Calculated properties

1. LaGaSeS (Pm): LC-ωPBE+SOC unit cell volume (4 atoms) 93.15 Å³